* intermetallic ScNiAl2 (Cmcm), point defect V_Al⁰, Al-rich regime: DFT-r2SCAN formation energy 2.9 eV
* Hf3AlC2 MAX phase (P63/mmc), neutral C vacancy, 36-atom cell, from the pure elements: PET-MAD-S 1.6 (machine-learned potential) formation energy 2.9 eV
* PdGeTe (P2_13), point defect V_Pd⁰, 24 atoms per supercell, pure elements as reference: PET-OMat-S (machine-learned potential) formation energy 1.8 eV
* vanadium aluminum chloride VAl2Cl8 (C2/c), neutral native vanadium interstitial, 44 atoms per supercell, pure elements as reference: r²SCAN+D3(BJ) (remark: doubtful: the pseudopotential, basis or grid may have caused an error) formation energy 3.8 eV
* Zr4GeP2 (P2_1/m), point defect V_Zr⁰ (next to 2 Ge and 2 P), 28 atoms per supercell, pure elements as reference: PET-OMAD-S (machine-learned potential) formation energy 3.2 eV
* Nb3MoCo8 (P3m1), neutral Nb vacancy (next to 12 Co, 1 Mo and 3 Nb), 36-atom cell, from the pure elements: r²SCAN+rVV10 (remark: doubtful: it includes the strain energy of another functional's geometry) formation energy 2.8 eV
* δ-strontium metasilicate, point defect V_O⁰, under O-rich conditions, 2i site with fractional coordinates 0.23, 0.89, 0.62: DFT-r2SCAN formation energy 6.0 eV
* scandium gallium aluminum nitride Sc2GaAlN4 (Pm), point defect Sc_Al⁰, 32 atoms per supercell, pure elements as reference: DFT-HSE06 (remark: doubtful: it includes the strain energy of another functional's geometry) formation energy -0.5 eV
* intermetallic Ag15InSn4 (P4/mmm), point defect Sn_Ag⁰ (site 1 of 6), 40 atoms per supercell, pure elements as reference: DFT-PBEsol (remark: doubtful) formation energy 0.4 eV
* ordered ZnSe0.25Te0.75 (P3m1), point defect Zn_i⁰, 32 atoms per supercell, pure elements as reference: DFT-r2SCAN formation energy 2.2 eV
* Sc4BiSe3 (Pmmm), neutral Sc-on-Bi antisite, 32-atom cell, from the pure elements: DFT (LDA) (remark: doubtful: it includes the strain energy of another functional's geometry) formation energy 3.4 eV
* Cd4ZnS4Se (Cm), point defect V_Cd⁰ (site 3 of 4), 30 atoms per supercell, pure elements as reference: DFT-HSE06 (remark: doubtful: it includes the strain energy of another functional's geometry) formation energy 5.2 eV
* Sn2Si5CGe6 (P1), point defect Si_i⁰, 28 atoms per supercell, pure elements as reference: DFT (LDA) (remark: doubtful: it includes the strain energy of another functional's geometry) formation energy 0.4 eV
* intermetallic Sr2In3 (Fdd2), point defect V_Sr⁰, In-rich limit, 30-atom supercell: DFT-HSE06 (remark: doubtful: it includes the strain energy of another functional's geometry) formation energy 1.4 eV
* Zn20Ge2Si18AsN39 (P1), point defect V_Zn⁰, Zn-rich regime: DFT-r2SCAN formation energy -1.1 eV
* LaRhAsO (P4/nmm), point defect V_As⁰, 32 atoms per supercell, pure elements as reference: optB88-vdW (remark: doubtful: it includes the strain energy of another functional's geometry) formation energy 1.8 eV